| crystal | space group | functional | remark | result |
|---|---|---|---|---|
| Rb2BaPa2S7 | I4/mmm | r2SCAN+rVV10 | - | volume of the conventional unit cell (Z = 2) 736.1 Å³ |
| Li2MgGeSe2S2 | C2 | WC | - | volume of the conventional unit cell (16 atoms) 359.5 Å³; volume per atom 22.47 Å³ |
| Li2SiF6 | P21212 | DFT-HSE06 | - | volume of the conventional unit cell 178.7 Å³; number of formula units Z 2; volume per atom 9.930 Å³ |
| PbAl2TiO6 | I-42m | DFT-PBEsol | - | volume of the conventional unit cell (Z = 2) 201.8 Å³ |
| Rb2TaF2Br4 | C2/m | DFT-r2SCAN | - | volume of the conventional unit cell 540.6 Å³; number of formula units Z 2 |
| RuFe | Pm-3m | DFT-PBE | - | volume of the conventional unit cell 25.95 Å³; number of atoms in the cell 2 |
| Cd2Cu2SiGe | P-6m2 | PBEsol+U | - | volume of the conventional unit cell 101.4 Å³; number of formula units Z 1 |
| Mn2Pd5Zn | Pbam | DFT-r2SCAN | - | volume of the conventional unit cell (Z = 2) 233.8 Å³ |
| Pd4CdAg2 | Immm | DFT-r2SCAN | - | volume of the conventional unit cell 225.5 Å³; number of formula units Z 2 |
| Nb6Pd3Au | Amm2 | PET-OMat-S (machine-learned potential) | - | volume of the conventional unit cell (Z = 2) 346.9 Å³ |
| UAu3Si | I4mm | DFT-PBE | - | volume of the conventional unit cell (Z = 2) 201.1 Å³ |
| HfZrCu | P4/nmm | MACE-MPA-0 (machine-learned potential) | - | volume of the conventional unit cell 115.2 Å³; number of atoms in the cell 6; volume per atom 19.21 Å³ |
| CuHgSI | Pna21 | DFT-HSE06 | - | volume of the conventional unit cell (Z = 4) 432.7 Å³ |
| SnO2 | P42/nmc | DFT-PBE | - | volume of the conventional unit cell 71.41 Å³; number of formula units Z 2 |
| MgPt2Ag | P4/mmm | DFT-r2SCAN | - | volume of the conventional unit cell (Z = 1) 63.08 Å³; volume per atom 15.77 Å³ |
| Nb2H | C2/m | HSEsol | - | volume of the conventional unit cell 74.48 Å³; number of atoms in the cell 6 |
| Zr6MoSn | Pm-3 | optB88-vdW | - | volume of the conventional unit cell (8 atoms) 171.7 Å³ |
| UCu2Sn2 | P4/nmm | DFT-PBEsol | - | volume of the conventional unit cell (10 atoms) 195.8 Å³ |
| LaPd15Bi4 | P4/mmm | DFT-r2SCAN | - | volume of the conventional unit cell 350.2 Å³; number of formula units Z 1 |
| Sr5Al | R32 | DFT-PBEsol | - | volume of the conventional unit cell (hexagonal axes) 766.0 Å³; number of atoms in the cell 18; volume per atom 42.56 Å³ |
| Cu2RuWO6 | C2/m | DFT-r2SCAN | - | volume of the conventional unit cell 524.8 Å³; number of formula units Z 4; volume per atom 13.12 Å³ |
| BN | P63/mmc | GFN1-xTB (tight binding) | - | volume of the conventional unit cell 22.56 Å³; number of formula units Z 2 |
| SrCa8Bi6 | R-3 | PET-OMAD-S (machine-learned potential) | - | volume of the conventional unit cell (hexagonal axes, 45 atoms) 1557 Å³; volume per atom 34.59 Å³ |
| ZrGe | F-43m | MACE-MPA-0 (machine-learned potential) | - | volume of the conventional unit cell (Z = 4) 230.2 Å³ |
| NbAgAu3 | Cm | vdW-DF2 | - | volume of the conventional unit cell (10 atoms) 198.4 Å³ |
| Hg3Zn2Te5 | R3m | DFT-PBEsol | - | volume of the conventional unit cell (hexagonal axes, 30 atoms) 954.8 Å³ |
| Cs2IrClBr5 | I4mm | DFT-PBEsol | - | volume of the conventional unit cell 573.8 Å³; number of formula units Z 2 |
| AgCrTiS4 | Imma | DFT-PBEsol | - | volume of the conventional unit cell 514.9 Å³; number of formula units Z 4; volume per atom 18.39 Å³ |
| Ti3Ni2Ga3 | P-62m | DFT-r2SCAN | - | volume of the conventional unit cell (8 atoms) 115.5 Å³ |
| Rh4Zn3As | I4/mmm | DFT-PBEsol | - | volume of the conventional unit cell (16 atoms) 212.2 Å³ |
| K2NaP | P63/mmc | DFT-r2SCAN | - | volume of the conventional unit cell 241.5 Å³; number of formula units Z 2 |
| MnFe2In | P4/mmm | HISS | doubtful: it relaxed to a cell whose proportions differ from the given one's by over 8% | volume of the conventional unit cell (4 atoms) 65.23 Å³ |